First-principles data

Cd₃HgS₂Te₂ (R3m)
functional: BEEF-vdW
cell volume (hexagonal axes): 766.9 Å³
number of atoms in the cell: 24